Simulation summary

## InGa4AlP4Sb2 (Cm)
PBEsol results
cell volume (Z = 2): 569.3 Å³